| compound | space group | method | remark | B/G ratio | longitudinal wave speed c_L [km/s] | shear wave velocity [km/s] | average sound velocity [km/s] | Θ_D [K] | glass limit of κ_lat [W/mK] |
|---|---|---|---|---|---|---|---|---|---|
| orthorhombic SnRu₆Ti₅ | Immm | r²SCAN | metallic, and in good metals electrons carry most of the heat | 1.91 | 6.53 | 3.63 | 4.04 | 491 | 1.3 |
| alpha-Sr₂GeN₂ | - | r²SCAN | - | 1.72 | 4.99 | 2.85 | 3.17 | 356 | 0.85 |